When tetragonal Ca2Ir4Si3Ta (P-4m2, no. 115) is calculated with r2SCAN, the near-Fermi-level density of states (DOS, window half-width ≈ 0.2 eV) is 0.551 states/eV per atom, the arithmetic mean of the Voigt and Reuss shear moduli is 64.18 GPa, the E_VRH is 170.0 GPa, the second-order elastic constant C11 is 221.8 GPa, the second-order elastic constant C12 is 143.8 GPa and the second-order elastic constant C13 is 117.6 GPa.
When Mg2AsN3 (Cmc21) is calculated with an optimally tuned hybrid (PBE-based), the tuned short-range Fock exchange fraction α is 26.1 % and the spread Ω of the Wannier function used in the optimal tuning is 1.44 Å².